Calculated properties

At the r²SCAN+DMFT at 600 K with J = 0.2 eV and a fixed double counting, paramagnetic level, NiRhSe4 (P21/c) (j: 0.2, double counting: fixed, bands: r2scan, kelvin: 600) shows a DMFT-calculated electronic gap of the paramagnet of 0.0 eV, a largest dynamically screened local magnetic moment along a single axis in the paramagnetic phase (DMFT) of 0.55 μB and a max. local √⟨m_z²⟩ (DMFT) of 1.16 μB. At the HSE06+SOC level, positive charge carriers (holes) in (NH4)2SrFe(CN)6·2H2O (C2/c, #15) (remark: The holes are so heavy that they may hop rather than move in bands, which the calculation assumes) shows a thermopower S with 1e+18 carriers/cm³ at 300 K of 724 μV/K, a thermopower S with 1e+19 carriers/cm³ at 300 K of 526 μV/K, a thermopower S with 1e+20 carriers/cm³ at 300 K of 330 μV/K and a thermopower S with 1e+21 carriers/cm³ at 300 K of 143 μV/K. At the r²SCAN+rVV10 level, Ga2MnTe3S (P1, #1) shows a vibrational free energy at 50 K of 27 meV atom⁻¹, a vibrational free energy at 100 K of 21 meV atom⁻¹, a vibrational free energy at 200 K of -3 meV atom⁻¹, a vibrational free energy at 298 K of -38 meV atom⁻¹, a vibrational free energy at 600 K of -188 meV atom⁻¹ and a vibrational free energy at 1000 K of -446 meV atom⁻¹. According to r²SCAN+rVV10 with HSE06 band edges, Fm-3m SrSe(100) on Fm-3m LaP(100) has a VBO (film − the substrate) of -1.28 eV and a CBO (film − the substrate) of 1.58 eV. According to r²SCAN, Pr3Si6N11 (P4bm, #100) (remark: 4f levels left out) has an upper bound on the polarization switching barrier of 316 meV atom⁻¹, an ideal polarisation reversal field (upper limit) of 55.3 MV/cm and an energy difference ΔE (non-polar reference minus polar structure) of 316 meV atom⁻¹. According to r²SCAN+SOC, electrons as charge carriers in Pt3Li4Si (R32, #155) (remark: The undoped crystal's own electrons and holes change the coefficient by 10 μV/K or more up to 10²¹ per cm³ at 300 K, up to 10²¹ at 600 K and up to 10²¹ at 900 K, and the second set's often at heavier doping and lower temperature too. Those values, of which some even have their sign reversed, hang on the overlap, and on giving electrons and holes the same relaxation time. HSE06 gives these bands no gap) has a (PF/τ)_max (300 K) of 0.0050 ×10¹⁰ W/(m K² s). According to r²SCAN+U shifted to the HSE06 gap, TaCoFrO2F4 (C2, #5) has a refractive index in the long-wavelength limit of 1.70, an electronic dielectric constant of 2.88, a 589 nm refractive index of 1.72, a Δn(λ → ∞) of 0.096, a birefringence (λ = 589 nm) of 0.109 and an Abbe coefficient of 42. At the r²SCAN+rVV10 level, MgCu2SiTe3S(11-1) surface (Cm, #8) (outermost layer Cu, subsurface Te, from the bulk band edges) shows a VBM depth below vacuum of 5.48 eV.